Calculated properties

We ran PBE on Sc2Ru3Cu3C2 (Pmmm) and found that its unit-cell volume is 132.1 Å³ and its number of formula units Z is 1.

When fcc palladium is calculated with GFN1-xTB (tight binding), the volume of the unit cell is 63.27 Å³ and the number of atoms in the cell is 4.

We ran r2SCAN on Sn₂La₅O₁₂ (C2/m, #12) and found that its conventional cell volume is 603.4 Å³ and its number of atoms in the cell is 38.

When ZnTi₃N (Pm3̄m, #221) is calculated with MACE-MPA-0 (machine-learned potential), the cell volume (5 atoms) is 68.86 Å³ and the volume per atom is 13.77 Å³.

When GaInZnS₄ (I4̄, #82) is calculated with PET-OMAD-S (machine-learned potential), the unit cell volume is 305.8 Å³, the number of formula units Z is 2 and the volume per atom is 21.84 Å³.

We ran PET-OMat-S (machine-learned potential) on FeInZn₃O₆ (R3m, #160) and found that its volume of the unit cell (hexagonal axes) is 410.6 Å³, its number of atoms in the cell is 33 and its volume per atom is 12.44 Å³.

We ran BLYP on Ti4O7 (P-1) and found that its volume of the unit cell (22 atoms) is 243.1 Å³ and its volume per atom is 11.05 Å³.

We ran r2SCAN+rVV10 on ZnCdGe₂P₄ (I4̄, #82) and found that its unit-cell volume (16 atoms) is 335.0 Å³.

We ran PET-MAD-S 1.6 (machine-learned potential) on elemental lithium (I4/mmm, #139) and found that its unit cell volume is 41.92 Å³ and its number of atoms in the cell is 2.

When Ga₅Sb₃Se₃ (Pmm2, #25) is calculated with r2SCAN, the unit cell volume is 309.3 Å³, the number of atoms in the cell is 11 and the volume per atom is 28.12 Å³.

When AlAsSiSe (P3m1, #156) is calculated with HSE06+D3, the volume of the conventional unit cell is 97.18 Å³ and the number of atoms in the cell is 4.

We ran r2SCAN+D3 on Be₄Si₂O₉H₂ (Cmc2₁, #36) and found that its unit-cell volume is 593.6 Å³, its number of formula units Z is 4 and its volume per atom is 8.730 Å³.

We ran PET-OMat-S (machine-learned potential) on GaSc₂N₃ (Cmc2₁, #36) and found that its volume of the conventional unit cell (Z = 4) is 311.3 Å³.

We ran SevenNet-0 (machine-learned potential) on SnSSe (R3m, #160) and found that its cell volume (hexagonal axes) is 947.2 Å³ and its number of atoms in the cell is 36.

We ran PBEsol on Cu₃Co₇ (Amm2, #38) and found that its unit cell volume is 212.7 Å³ and its number of formula units Z is 2.

We ran MACE-MPA-0+D3(BJ) (machine-learned potential) on calcium zirconium trioxide (R3̄, #148) and found that its unit cell volume (hexagonal axes, 30 atoms) is 416.4 Å³.

We ran rVV10 on HfSi₃C₂Ge₂ (P3m1, #156) and found that its unit cell volume is 124.3 Å³, its number of atoms in the cell is 8 and its volume per atom is 15.54 Å³.

We ran MACE-MPA-0 (machine-learned potential) on scandium sesquioxide (R3̄c, #167) and found that its cell volume (hexagonal axes) is 358.6 Å³, its number of atoms in the cell is 30 and its volume per atom is 11.95 Å³.

When Se2I (C2/m) is calculated with PET-MAD-S 1.6+D3(BJ) (machine-learned potential), the unit cell volume (12 atoms) is 379.4 Å³.

When CaCu5-type Cu₅La is calculated with PBEsol, the unit cell volume (6 atoms) is 90.89 Å³.

We ran HSE06 on LuLi₂SbS₄ (R3̄m, #166) and found that its unit cell volume (hexagonal axes, Z = 3) is 475.7 Å³.

We ran LAK on Na2MgPb (P63/mmc) and found that its cell volume V is 236.9 Å³ and its number of atoms in the cell is 8.

We ran r2SCAN on LiMgIn (P63/mmc) and found that its volume of the unit cell (6 atoms) is 121.6 Å³.

When NiMgH₃ (Pm3̄m, #221) is calculated with revPBE, the conventional cell volume (Z = 1) is 38.21 Å³.